| Compound | Space group | Method | Volume of the unit cell (Z = 2) [Å³] | Volume per atom [Å³] |
|---|---|---|---|---|
| TiMn2Ga5 | I4/mmm, tetragonal | DFT (PBEsol) | 222.3 | 13.89 |